HSE06 gives scheelite-type NaSmMo₂O₈ [I4̄, No. 82] (remark: 4f levels left out) a computed least direct gap of 4.96 eV and a computed band gap with spin-orbit coupling of 4.91 eV.